Computed values

Within hybrid DFT (HSE06), NbInSn [#63] is found to have a conventional cell volume (Z = 4) of 246.7 Å³.